DFT (r2SCAN) run on YMg₄Cu₂ [Cmmm, orthorhombic] finished: E_hull = 48 meV/atom, cohesive energy per atom = 2.77 eV/atom, electronic DOS g(EF) = 0.49 per eV per atom, unrenormalised electronic heat capacity coefficient = 8.05 mJ/(mol K²), ρ = 3.67 g/cm^3
DFT (r2SCAN) run on BaPt₂SnSb [P2₁/m, monoclinic] finished: E_hull = 18 meV/atom, cohesive energy per atom = 4.72 eV/atom, electronic DOS g(EF) = 0.42 per eV per atom, unrenormalised electronic heat capacity coefficient = 4.95 mJ/(mol K²), ρ = 10.45 g/cm^3, SOC-corrected formation energy = -0.851 eV/atom
DFT (r2SCAN) run on BaRhPd2Ga4 [R-3m] finished: E_hull = 53 meV/atom, cohesive energy per atom = 4.02 eV/atom, electronic DOS g(EF) = 0.44 per eV per atom, unrenormalised electronic heat capacity coefficient = 8.32 mJ/(mol K²), ρ = 7.86 g/cm^3
PBEsol+DMFT run on CaLaAuNi [Amm2, orthorhombic] finished: γ = 7.640 mJ/(mol K²)
DFT (r2SCAN) run on KAg₂PS₄ [I4̄2m, tetragonal] finished: phonon entropy Sph(50 K) = 55.2 J/(mol K), phonon entropy Sph(100 K) = 122.4 J/(mol K), phonon entropy Sph(200 K) = 220.8 J/(mol K), phonon entropy Sph(298 K) = 289.6 J/(mol K), phonon entropy Sph(600 K) = 420.8 J/(mol K), phonon entropy Sph(1000 K) = 520.8 J/(mol K)
DFT (r2SCAN) run on La₂O₂(CO₃) [C2/c, monoclinic] finished: phonon entropy Sph(50 K) = 12.8 J/(mol K), phonon entropy Sph(100 K) = 48.0 J/(mol K), phonon entropy Sph(200 K) = 115.2 J/(mol K), phonon entropy Sph(298 K) = 168.0 J/(mol K), phonon entropy Sph(600 K) = 280.8 J/(mol K), phonon entropy Sph(1000 K) = 374.4 J/(mol K)
DFT (r2SCAN) run on HfPtAg [P4/nmm] finished: E_hull = 90 meV/atom, cohesive energy per atom = 5.70 eV/atom, electronic DOS g(EF) = 0.28 per eV per atom, unrenormalised electronic heat capacity coefficient = 2.01 mJ/(mol K²), ρ = 14.86 g/cm^3, SOC-corrected formation energy = -0.712 eV/atom
DFT (r2SCAN) run on Co₂CuAl₃ [P4/mmm, tetragonal] finished: E_hull = 7 meV/atom, cohesive energy per atom = 4.46 eV/atom, electronic DOS g(EF) = 0.24 per eV per atom, unrenormalised electronic heat capacity coefficient = 3.42 mJ/(mol K²), ρ = 6.10 g/cm^3
PBEsol+DMFT run on Zr6TiV3Ag2 [Pmm2] finished: γ = 63.05 mJ/(mol K²)
DFT (r2SCAN) run on LaCo₂BP [I4mm, tetragonal] finished: E_hull = 131 meV/atom, cohesive energy per atom = 5.30 eV/atom, electronic DOS g(EF) = 0.70 per eV per atom, unrenormalised electronic heat capacity coefficient = 8.25 mJ/(mol K²), ρ = 6.85 g/cm^3
DFT (r2SCAN) run on La₅In₂Sb [I4/mcm, tetragonal] finished: E_hull = 27 meV/atom, cohesive energy per atom = 4.11 eV/atom, electronic DOS g(EF) = 0.96 per eV per atom, unrenormalised electronic heat capacity coefficient = 18.00 mJ/(mol K²), ρ = 6.62 g/cm^3, SOC-corrected formation energy = -0.739 eV/atom
r2SCAN+rVV10 run on a-Ge₇Se₂₂Si₉Te₆₂ (remark: a learned potential made the glass) finished: vibrational contribution to the entropy at room temperature = 5.52 k_B per atom, zero-point vibrational energy (ZPVE) = 23.8 meV/atom
PBEsol+DMFT run on Ag₃CuCl₈ [R3̄m, rhombohedral] finished: γ = 10.28 mJ/(mol K²)
PBEsol+DMFT run on FeCo₂Ni₂ [R3m, rhombohedral], under biaxial strain of +0.75% in the (0001) plane finished: γ = 75.30 mJ/(mol K²)
DFT (r2SCAN) run on Ba₂₄Sr₅ [Cm, monoclinic] finished: E_hull = 59 meV/atom, cohesive energy per atom = 1.96 eV/atom, electronic DOS g(EF) = 0.84 per eV per atom, unrenormalised electronic heat capacity coefficient = 57.1 mJ/(mol K²), ρ = 3.29 g/cm^3
PBEsol+DMFT run on Ti4PbC2Se [P-6m2], on the lattice of Zr4PbC2Se finished: γ = 13.872 mJ/(mol K²)
r2SCAN+rVV10 run on BiSb₂ [C2/m, monoclinic] finished: E_hull = 57 meV/atom, cohesive energy per atom = 2.67 eV/atom, electronic DOS g(EF) = 0.016 per eV per atom, unrenormalised electronic heat capacity coefficient = 0.12 mJ/(mol K²), ρ = 7.30 g/cm^3, SOC-corrected formation energy = 0.057 eV/atom [experiment: BiSb2 (R-3m): density = 7.864 g/cm³ (282.85 K, specific gravity of Bi-Sb alloy)]
r2SCAN+rVV10 run on AgInGeSe₄ [I4̄, tetragonal] finished: constant-volume heat capacity at 50 K = 72.8 J/(mol K), constant-volume heat capacity at 100 K = 122.5 J/(mol K), constant-volume heat capacity at 200 K = 156.8 J/(mol K), constant-volume heat capacity at 298 K = 165.9 J/(mol K), constant-volume heat capacity at 600 K = 172.2 J/(mol K), constant-volume heat capacity at 1000 K = 173.6 J/(mol K)
DFT (r2SCAN) run on La₂Pt₃Zn [Fmmm, orthorhombic] finished: E_hull = 53 meV/atom, cohesive energy per atom = 5.45 eV/atom, electronic DOS g(EF) = 0.58 per eV per atom, unrenormalised electronic heat capacity coefficient = 8.16 mJ/(mol K²), ρ = 11.37 g/cm^3, SOC-corrected formation energy = -1.021 eV/atom
DFT (r2SCAN) run on Heusler ScAu₂In finished: E_hull = 17 meV/atom, cohesive energy per atom = 4.00 eV/atom, electronic DOS g(EF) = 0.43 per eV per atom, unrenormalised electronic heat capacity coefficient = 4.04 mJ/(mol K²), ρ = 12.02 g/cm^3, SOC-corrected formation energy = -0.698 eV/atom
r2SCAN+rVV10 run on Bi₄In₂S₉ [P3̄c1, trigonal] finished: mean atomic volume Vat (T = 300 K) = 25.74 Å3/atom, theoretical density at a temperature of 300 K = 5.82 g/cm^3, static-lattice bulk modulus = 73 GPa, K(T = 0 K) = 72 GPa, K(T = 300 K) = 70 GPa, Cp at room temperature = 358 J/(mol K)
DFT (r2SCAN) run on CaLaZn₄ [Imm2, orthorhombic] finished: E_hull = 0.0 meV/atom, cohesive energy per atom = 2.34 eV/atom, electronic DOS g(EF) = 0.76 per eV per atom, unrenormalised electronic heat capacity coefficient = 10.68 mJ/(mol K²), ρ = 5.65 g/cm^3
PBEsol+DMFT run on WVN [P2/m, monoclinic] finished: γ = 3.801 mJ/(mol K²)
DFT (r2SCAN) run on Ti₃Pd₂Cu [Cmmm, orthorhombic] finished: E_hull = 66 meV/atom, cohesive energy per atom = 4.75 eV/atom, electronic DOS g(EF) = 0.77 per eV per atom, unrenormalised electronic heat capacity coefficient = 10.98 mJ/(mol K²), ρ = 7.75 g/cm^3
r2SCAN+rVV10 run on Y₃InO [Ama2, orthorhombic] finished: E_hull = 39 meV/atom, cohesive energy per atom = 5.28 eV/atom, electronic DOS g(EF) = 0.38 per eV per atom, unrenormalised electronic heat capacity coefficient = 4.45 mJ/(mol K²), ρ = 5.20 g/cm^3
DFT (r2SCAN) run on Ca₄RhZn₃ [Pmm2, orthorhombic] finished: E_hull = 21 meV/atom, cohesive energy per atom = 2.60 eV/atom, electronic DOS g(EF) = 0.57 per eV per atom, unrenormalised electronic heat capacity coefficient = 10.64 mJ/(mol K²), ρ = 3.80 g/cm^3
DFT (r2SCAN) run on Ni₃As₂ [C2/m, monoclinic] finished: E_hull = 82 meV/atom, cohesive energy per atom = 4.15 eV/atom, electronic DOS g(EF) = 0.50 per eV per atom, unrenormalised electronic heat capacity coefficient = 5.85 mJ/(mol K²), ρ = 8.32 g/cm^3 [experiment: Ni3As2 (tetragonal): density = 7.86 g/cm³ (273 K)]
r2SCAN, harmonic run on MnP-type PdSi [Pnma, orthorhombic] finished: high-to-low edge ratio of the lowest-lying vibrational band gap at the r2SCAN level (1 if no gap opens) = 1.19, zero-point energy (r2SCAN) = 38.7 meV/atom, vibrational contribution to the entropy at 298 K using the r²SCAN functional = 57.6 J/(mol K)
DFT (r2SCAN) run on La3UO6Cl3 [P63/m] finished: phonon entropy Sph(50 K) = 35 J/(mol K), phonon entropy Sph(100 K) = 112 J/(mol K), phonon entropy Sph(200 K) = 251 J/(mol K), phonon entropy Sph(298 K) = 356 J/(mol K), phonon entropy Sph(600 K) = 564 J/(mol K), phonon entropy Sph(1000 K) = 725 J/(mol K)
r2SCAN+rVV10 run on wurtzite AlSb finished: phonon entropy Sph(50 K) = 9.0 J/(mol K), phonon entropy Sph(100 K) = 23.4 J/(mol K), phonon entropy Sph(200 K) = 47.4 J/(mol K), phonon entropy Sph(298 K) = 64.6 J/(mol K), phonon entropy Sph(600 K) = 97.8 J/(mol K), phonon entropy Sph(1000 K) = 122.8 J/(mol K) [experiment: AlSb (F-43m): standard entropy = 64.2 J/(mol K) (298.16 K, low-temperature specific heat)]
PET-MAD, harmonic, at constant volume, on a structure that the potential relaxed and DFT didn't run on MgSn3As2Br2 [P-3m1] finished: MLIP harmonic CV(298 K) = 193.6 J/(mol K)
PBEsol+DMFT run on ZrPdSi [P6₃mc, hexagonal] finished: γ = 2.103 mJ/(mol K²)